Within PET-OMat-S (machine-learned potential), Sr3CaO4 in Pm-3m is found to have a unit cell volume of 134.6 Å³ and a number of formula units Z of 1. Within r2SCAN, BaAlF6 in Fm-3m is found to have a volume of the unit cell of 677.2 Å³, a number of formula units Z of 4 and a volume per atom of 21.16 Å³. Sc2WAlC2 in P63/mmc was studied in r2SCAN, where its conventional cell volume equals 170.5 Å³, its number of atoms in the cell equals 12 and its volume per atom equals 14.21 Å³. Within r²SCAN+rVV10, K8Sr9Sn7HCl38F in P1 is found to have a unit cell volume (Z = 1) of 1686 Å³. Within PBE0, Ba2SrSnO in P4/mmm is found to have a volume of the unit cell of 154.1 Å³ and a number of formula units Z of 1. Zr3Ti2NbNi9 in Cm was studied in r2SCAN, where its unit cell volume equals 417.0 Å³ and its number of atoms in the cell equals 30. Within PBEsol, HfTi2GeO8 in C222 is found to have a cell volume V (24 atoms) of 282.5 Å³. Within SevenNet-l3i5 (machine-learned potential), CaLuZn in I4mm is found to have a unit-cell volume (Z = 2) of 161.6 Å³ and a volume per atom of 26.93 Å³. In2AlP2As in P3m1 was studied in PBEsol, where its unit-cell volume (6 atoms) equals 146.8 Å³ and its volume per atom equals 24.46 Å³. Within HSE06, Cd3Hg5Be2S2Te8 in Pm is found to have a unit cell volume of 613.7 Å³, a number of formula units Z of 1 and a volume per atom of 30.69 Å³. Within HSEsol, Na2CuNbS4 in I-42m is found to have a volume of the conventional unit cell (Z = 2) of 377.2 Å³. Within PBE, Ni12GaSi6 in R-3m is found to have a unit cell volume (hexagonal axes, 57 atoms) of 716.5 Å³ and a volume per atom of 12.57 Å³. Mo was studied in WC, where its unit-cell volume equals 30.82 Å³ and its number of atoms in the cell equals 2. Mg6NiCoO8 in P4/mmm was studied in r²SCAN+U, where its cell volume V (16 atoms) equals 149.1 Å³. Pb2FeNbO6 in Fm-3m was studied in revTPSS (remark: not the ground state), where its cell volume equals 515.7 Å³ and its number of atoms in the cell equals 40. C24H22O4 in P-1 was studied in r²SCAN+rVV10, where its volume of the unit cell equals 435.5 Å³ and its number of atoms in the cell equals 50. Within PBE, NaAg3Ge2S6 in P1 is found to have a cell volume V of 284.5 Å³ and a number of formula units Z of 1. Cs2ZnGe3S8 in P21/c was studied in rev-vdW-DF2 (remark: it relaxed far from the starting structure), where its volume of the unit cell equals 1528 Å³ and its number of atoms in the cell equals 56. Cd5Mg3Se4Te4 in R3m was studied in r2SCAN, where its volume of the conventional unit cell (hexagonal axes) equals 1495 Å³, its number of formula units Z equals 3 and its volume per atom equals 31.16 Å³. Ta2Mo5 in I4/mmm was studied in PET-MAD-S 1.6 (machine-learned potential), where its conventional cell volume (Z = 2) equals 228.4 Å³. CuNb2Sb3 in P-4m2 was studied in rev-vdW-DF2, where its unit cell volume equals 122.8 Å³ and its number of atoms in the cell equals 6. Within SevenNet-0 (machine-learned potential), GaInO3 in R-3c is found to have a unit cell volume (hexagonal axes) of 338.4 Å³, a number of atoms in the cell of 30 and a volume per atom of 11.28 Å³. CsCuHfS3 in Cmcm was studied in r2SCAN, where its conventional cell volume equals 571.7 Å³, its number of atoms in the cell equals 24 and its volume per atom equals 23.82 Å³. TlInCl2 in P21/m was studied in r²SCAN+rVV10, where its volume of the conventional unit cell equals 231.3 Å³ and its number of formula units Z equals 2.